DFT-r2SCAN run on Ta₂Os₃Ir₃ in No. 194 finished: cell volume = 237.4 Å³, number of formula units Z = 2, volume per atom = 14.84 Å³
DFT-r2SCAN run on Pt5Al3 in Cmmm finished: cell volume V (16 atoms) = 232.9 Å³, volume per atom = 14.55 Å³
DFT-PBEsol run on NiAs-type BiRh finished: unit cell volume (Z = 2) = 84.80 Å³
DFT-PBEsol run on Ca₄CuAu₃Ga₂ in No. 8 finished: unit-cell volume (20 atoms) = 436.9 Å³, volume per atom = 21.85 Å³
DFT-r2SCAN run on TaNi₅ in No. 216 finished: conventional cell volume = 276.8 Å³, number of atoms in the cell = 24
PET-OMAD-S (machine-learned potential) run on rutile hafnium oxide finished: unit-cell volume = 74.25 Å³, number of atoms in the cell = 6
DFT-r2SCAN run on ScIr₅PtSnB in No. 44 finished: volume of the conventional unit cell = 262.4 Å³, number of formula units Z = 2
DFT-HSE06 run on Ti₃AlN in No. 63 finished: unit cell volume (20 atoms) = 272.6 Å³